At the r2SCAN+U level, SrNiTeO6 in P312 (remark: signs depend on the cell's orientation) shows a piezoelectric stress coefficient (e14) of -0.09 C/m² and a piezoelectric stress coefficient (e22) of -0.36 C/m².